PET-OMAD-S (machine-learned potential) gives tetragonal SnHg₃Se₄ [I-42m, #121] a volume of the conventional unit cell of 491.6 Å³ and a number of atoms in the cell of 16.

MACE-MPA-0 (machine-learned potential) predicts that tetragonal Y₂Sc₂O [P4/mmm, #123] has a unit cell volume of 109.5 Å³ and a number of atoms in the cell of 5.